First-principles data

| compound | theory | remark | refractive index at 633 nm |
|---|---|---|---|
| amorphous In0.63Zn0.22Hf0.08Sn0.07O1.47 | r²SCAN with HSE06's shift | a learned potential made the glass | 2.111 |
| amorphous silicon-hydrogen (67 at.% Si and 33 at.% H, density 2.074 g/cm³) | r²SCAN with HSE06's shift | a learned potential made the glass; this method failed a lab check: refractive index | 3.541 |
| amorphous silicon-carbon-hydrogen (22 at.% Si, 46 at.% C and 32 at.% H, density 2.333 g/cm³) | r²SCAN with HSE06's shift | a learned potential made the glass; this method failed a lab check: refractive index | 2.357 |
| amorphous SnGaInOx (Sn:Ga:In = 69:25:6) | r²SCAN with HSE06's shift | a learned potential made the glass | 2.050 |
| amorphous silicon-boron-nitrogen-hydrogen (26 at.% Si, 13 at.% B, 49 at.% N and 12 at.% H, density 2.639 g/cm³) | r²SCAN with HSE06's shift | a learned potential made the glass; this method failed a lab check: refractive index | 1.990 |
| amorphous In53Ga37Si10 oxide | r²SCAN with HSE06's shift | a learned potential made the glass | 1.976 |